Simulation summary

- MnTh2N3 (space group Immm, orthorhombic): r2SCAN meta-GGA elastic stiffness C11 314 GPa, elastic stiffness C12 110 GPa, elastic stiffness C13 125 GPa, elastic stiffness C22 403 GPa, elastic stiffness C23 132 GPa, elastic stiffness C33 383 GPa
- Nb5Ge3 (space group I4/mcm): r2SCAN meta-GGA density 8.50 g cm⁻³, energy relative to competing phases 13 meV per atom, cohesive energy 6.02 eV per atom, total density of states (TDOS) at EF 0.45 per eV per atom [experiment: density 8.55 g/cm³ (W5Si3 type, X-ray density)]
- Pt5Au (space group C2/m, monoclinic): r2SCAN meta-GGA free-carrier plasma frequency 6.17 eV, Fermi-surface rms average of vF 3.97 ×10⁵ m/s, electrical resistivity times electron MFP 6.06 ×10⁻¹⁶ Ω m², lowest Drude plasma frequency 5.17 eV, maximum Drude plasma frequency 6.87 eV, product of resistivity and electron mean free path along the most favourable axis 4.90 ×10⁻¹⁶ Ω m²
- Ba2OsInO6 (space group Fm-3m, cubic): HSE06 hybrid DFT (remark: not the ground state; without LO-TO splitting) highest optical phonon frequency at Γ 815 1/cm
- BaCaCu (space group P4/nmm): DFT (PBEsol) lowest q = 0 optical phonon frequency ν_opt (minus sign if imaginary) 30.28 1/cm, phonon-limited basal-plane resistivity at 300 K 43.66 μΩ-cm, ρc (phonon-limited, 300 K) 53.74 μΩ-cm, dimensionless electron–phonon coupling λel-ph 0.500, electron mean free path at 300 K 4.060 nm
- TaNi (space group P4/nmm, tetragonal): DFT (PBEsol) electron-phonon resistivity at 300 K 14.7 μΩ-cm
- TiMo2 (space group P-3m1, trigonal): DFT (PBEsol) c13 179.9 GPa, c33 281.1 GPa, c44 86.84 GPa, ν_VRH 0.348, isotropic aggregate VP 6.030 km s⁻¹, transverse elastic wave velocity in the polycrystal 2.913 km s⁻¹
- Y3InN (space group P63/mmc, hexagonal): r2SCAN meta-GGA free-carrier plasma frequency 1.38 eV, Fermi-surface rms average of vF 2.43 ×10⁵ m/s, electrical resistivity times electron MFP 66.4 ×10⁻¹⁶ Ω m², lowest Drude plasma frequency 1.26 eV, maximum Drude plasma frequency 1.59 eV, product of resistivity and electron mean free path along the most favourable axis 56.4 ×10⁻¹⁶ Ω m²